O2 Se1 Sn1 V4 (P-6m2); r2SCAN; cell volume V (Z = 1): 104.8 Å³; volume per atom: 13.09 Å³
Be2 Fe5 P1 (I4/mmm); r2SCAN; cell volume (16 atoms): 167.4 Å³
Al2Ga2Sb3As (P3m1); PBEsol; volume of the conventional unit cell: 218.5 Å³; number of atoms in the cell: 8
Mn3SnN antiperovskite; HSE06 (remark: doubtful); unit cell volume (Z = 1): 81.56 Å³
FeSi-type PdGa; rVV10; unit cell volume: 125.5 Å³; number of atoms in the cell: 8
Al3 N3 Ti4 Y2 (C2/c); r2SCAN; volume of the unit cell (Z = 4): 712.3 Å³
Ga1 In1 P2 (P3m1); PBE; volume of the conventional unit cell: 94.47 Å³; number of formula units Z: 1
Al1 Cu1 S1 Te1 (I2_12_12_1); HSE06; unit-cell volume (16 atoms): 366.9 Å³
rock-salt ZnTe (Fm-3m); PBEsol; unit-cell volume (Z = 4): 181.6 Å³; volume per atom: 22.70 Å³
ordered Zr0.25Ti0.75Si (Pm); PET-MAD-S 1.6 (machine-learned potential); unit cell volume: 124.7 Å³; number of atoms in the cell: 8; volume per atom: 15.58 Å³
Cu1 Hf1 (P-6m2); PBE; volume of the unit cell: 35.46 Å³; number of atoms in the cell: 2; volume per atom: 17.73 Å³
Cu3 O1 P1 Se3 (Cm); r2SCAN; unit cell volume: 302.1 Å³; number of formula units Z: 2